tetragonal LaAgF4 [P4/mmm, No. 123], holes
functional: r2SCAN with spin–orbit coupling
remark: The holes are so heavy that they may hop rather than move in bands, which the calculation assumes
thermoelectric power (TEP) at 600 K with doping of 1e+18 per cubic centimetre: 859 μV/K
thermoelectric power (TEP) at 600 K with doping of 1e+19 per cubic centimetre: 661 μV/K
thermoelectric power (TEP) at 600 K with doping of 1e+20 per cubic centimetre: 462 μV/K
thermoelectric power (TEP) at 600 K with doping of 1e+21 per cubic centimetre: 263 μV/K

monoclinic Ca2TeO5 [C2/c, No. 15], CB electrons
functional: HSE06 with spin–orbit coupling
thermoelectric power (TEP) at 600 K with doping of 1e+18 per cubic centimetre: -504 μV/K
thermoelectric power (TEP) at 600 K with doping of 1e+19 per cubic centimetre: -309 μV/K
thermoelectric power (TEP) at 600 K with doping of 1e+20 per cubic centimetre: -133 μV/K